## Bi2InO4F [C2/m], (010) surface, 8.5 Å film
SevenNet-l3i5 (machine-learned potential) results
surface energy: 0.84 J/m²

## Ca3Se2S [#71]
r2SCAN+rVV10 results
bulk over shear modulus: 1.44
longitudinal sound speed: 5.61 km/s
transverse sound speed: 3.37 km/s
mean sound speed: 3.73 km/s
Debye temperature: 381 K
minimum lattice thermal conductivity: 0.81 W/(m K)

## Eu7Cl2F12 [#174]
r2SCAN and HSE06 results
remark: signs depend on the cell's orientation
piezoelectric strain coefficient (d11): 3.5 pC/N
piezoelectric strain coefficient (d22): 2.2 pC/N

## FrPbF3 [#161]
PBEsol results
bulk modulus: 38 GPa

## C20H14F4I2N2O4 [P-1]
r2SCAN+rVV10 results
energy above hull: 341 meV/atom
cohesive energy: 4.96 eV/atom
density: 2.15 g/cm³
formation energy with spin-orbit coupling: -0.304 eV/atom

## CaPd4P2 [#65]
r2SCAN results
states at the Fermi level per eV per atom of its element (Ca 3d): 0.23
states at the Fermi level per eV per atom of its element (Pd 4d): 0.30
states at the Fermi level per eV per atom of its element (P 3p): 0.34

## Ni4Pt [I4/m]
r2SCAN results
mean phonon frequency (Ni): 199 cm-1
mean phonon frequency (Pt): 128 cm-1

## LiZn13 [#226]
r2SCAN results
wavelength (dip in reflectance): 580 nm
reflectance (dip in reflectance): 70 %

## La3ONS2 [#12], lanthanum vacancy defect (Vac_La), lattice site 4i, frac. coords [0.2, 0, 0.67]
HSE06 results
transition level above valence band (+3/+2): 0.58 eV
transition level below conduction band (+3/+2): 2.35 eV
transition level above valence band (+2/+1): 0.88 eV
transition level below conduction band (+2/+1): 2.05 eV
transition level above valence band (+1/0): 1.22 eV
transition level below conduction band (+1/0): 1.71 eV

## W2MoSe2S4 [#187], antisite tungsten on the molybdenum sublattice (W_Mo), defect formation energy minimized over growth conditions
r2SCAN+rVV10 with HSE06 band edges results
formation energy with Fermi level at valence band top (charge 0): 0.02 eV

## amorphous In64Hf19Si17 oxide
r2SCAN+rVV10 results
remark: a learned potential made the glass
density: 6.57 g/cm³

## Ge5Te6 [#166]
r2SCAN+rVV10 results
colour CIELAB (L*): 85
colour CIELAB (a*): -3
colour CIELAB (b*): -1
colour CIELAB (C*): 3

## C6H6N2O2Te [#2], under 1 GPa pressure
r2SCAN+D3(BJ) results
volume: 10.6 Å³ per atom

## platinum hexafluoride [#62]
r2SCAN+rVV10 results
nearest neighbours (Pt–F): 1.86 Å

## In4CuO7 [#12], under 16 GPa pressure
r2SCAN results
volume: 11.0 Å³ per atom

## Au(001) on In2O3(110) (bixbyite structure)
r2SCAN+rVV10 with HSE06 band edges results
electron barrier: 0.47 eV

## monoclinic potassium chlorate
r2SCAN results
elastic constant (C46): 1.9 GPa

## Cs3PdH7 [#127]
r2SCAN results
electron mass (in the ab plane): 0.55 m_e
electron mass (along c): 2.3 m_e

## C16H13ClO2S [#2], substitutional nitrogen impurity at the oxygen site (N_O), lattice site 2i, frac. coords [0.16, 0.33, 0.49]
r2SCAN+rVV10 with HSE06 band edges results
remark: further charges may be stable
unpaired electrons (charge 0): 1
unpaired electrons (charge -1): 0.00

## SrB2S4 [#14]
r2SCAN results
highest mode slope: 7.2 cm-1/GPa
highest mode Gruneisen parameter: 0.45
least Gruneisen parameter of modes from 50 cm-1: 0.09
bulk modulus: 49 GPa

## BaSr2Au9 [#166]
r2SCAN results
formation energy: -0.58 eV per atom

## CaLa5Si12ON21 [#1]
HSE06 results
formation energy: -1.45 eV per atom

## Hf2VS6 [#148]
rev-vdW-DF2 results
density of states within about 0.2 eV of the Fermi level: 0.501 states/eV per atom
spin polarisation near the Fermi level: 96.94 %
largest spin moment on one atom: 1.031 μB

## MgHg2Zn3Te6 [#25], under 4 GPa pressure
r2SCAN results
hole mass (harmonic mean over directions): 0.237 m_e

## Cd5MgSSe5 [#156]
PBE0 results
theoretical band gap: 2.41 eV

## Cs2LiCuF6 [P-3m1]
r2SCAN results
electrons per atom (filled shells, Cs 5p): 5.9
band centre from the valence band top (filled shells, Cs 5p): -4.70 eV
electrons per atom (filled shells, Cu 3d): 8.7
band centre from the valence band top (filled shells, Cu 3d): -3.08 eV
electrons per atom (filled shells, F 2p): 5.7
band centre from the valence band top (filled shells, F 2p): -1.69 eV

## ErCoH6 [R-3m]
HSE06 results
remark: 4f levels left out
theoretical least direct gap: 3.44 eV

## 6H-silicon carbide [#186], at a temperature of 300 K
r2SCAN results
lattice thermal conductivity (a): 420 W/(m K)
lattice thermal conductivity (b): 420 W/(m K)
lattice thermal conductivity (c): 270 W/(m K)
experiment: thermal conductivity = 490 W/(m K) (6H, in the basal plane, 298 K), thermal conductivity = 273 W/(m K) (6H, single crystal, along c, 300 K, semi-insulating)

## Ag5F7 [#2]
HSE06 results
electronic permittivity: 7.77
refractive index: 2.79
birefringence: 2.277
reflectance below the gap: 0.223
electronic polarisability: 28.6 Å³ per formula unit

## Cu4TiTe4 [I-42m], (112) surface, ending in Ti over 4 Te, from the bulk band edges
HSE06 results
surface ionization energy: 4.57 eV

## Mg3Pt5B [#193]
r2SCAN results
volume: 15.0 Å³ per atom

## La6Sb3As2Se [#12]
r2SCAN+rVV10 results
field gradient Vzz (As): -0.79 ×10²¹ V/m²
field gradient's asymmetry (As): 0.53
quadrupole coupling size (As): 5.94 MHz
highest NQR line (As): 3.11 MHz
field gradient Vzz (Se): -1.59 ×10²¹ V/m²
field gradient's asymmetry (Se): 0.67